Calculated properties

crystal & symmetry & theory & remark & unit cell volume (10 atoms) [Å³] \\
\hline
monoclinic Fe$_{2}$Ga$_{2}$Si & C2/m & r2SCAN & doubtful: the cells may be in different spin or electronic states, so their differences needn't come from the stated change & 129.2 \\